Computed values

At the DFT (r2SCAN) level, intermetallic MgIrIn (space group Fddd, No. 70) shows a closest Mg–Ir contact distance of 2.66 Å and a closest Ir–In contact distance of 2.70 Å.
At the r²SCAN+rVV10 level, Li2TlScCl6 (lithium thallium scandium chloride) (space group R-3, No. 148) shows a closest Sc–Cl contact distance of 2.49 Å, a closest Li–Cl contact distance of 2.50 Å and a closest Tl–Cl contact distance of 3.18 Å.
At the r²SCAN+rVV10 level, C13H13F2NO5 (space group P-1, No. 2) shows a closest C–H contact distance of 1.08 Å, a closest C–O contact distance of 1.21 Å, a closest O–N contact distance of 1.23 Å, a closest C–F contact distance of 1.36 Å and a distance between nearest carbon atoms of 1.37 Å.
According to DFT (r2SCAN), Ba4AmO5 (space group I4) has a closest Am–O contact distance of 2.25 Å and a closest Ba–O contact distance of 2.70 Å.